* AgCuRhTiO4 (Pm): r2SCAN+U net moment 0.00 μB/formula unit
* UFe6Ge6 (P6/mmm): GGA-PBEsol (remark: another spin order may be lower) net moment 9.27 μB/formula unit
* monoclinic InScAgNaO4 (P2_1/m, #11): r²SCAN net moment 0.00 μB/formula unit
* monoclinic Al16Pb7AgSe16S16 (P2, #3): HSEsol (remark: the magnetic order is undecided) net moment 1.00 μB/formula unit
* orthorhombic LaTiO4H (Aem2, #39): r2SCAN+rVV10 net moment 0.00 μB/formula unit
* cubic intermetallic Co2NbGa (Fm-3m, #225): r²SCAN net moment 2.0 μB/formula unit
* V5O8 (Cc): r2SCAN+U net moment 9.00 μB/formula unit
* FeRhAs6 (C2/m): r²SCAN net moment 0.00 μB/formula unit